Computed values

crystal, space group, method, shear modulus [GPa], Young's modulus [GPa], Poisson ratio, density [g/cm³], hydrostatic bulk modulus [GPa], universal anisotropy index
SrCu3S3, R-3, r2SCAN meta-GGA, 28.1, 74.0, 0.32, 4.64, 67.3, 0.57
Y4RuCd, No. 216, r2SCAN meta-GGA, 25.9, 68.0, 0.31, 5.98, 60.9, 0.00